r2SCAN+rVV10 gives Ta0.43Zr0.28Y0.24Hf0.05O2.095 glass (remark: a learned potential made the glass) a volumetric mass density of 6.819 g cm⁻³, a modulus of elasticity of 107.357 GPa, an avg. CN of cations of 6.345, a mean bond length ⟨d⟩ of 2.128 Å and a ΔE_form of -3.435 eV/atom.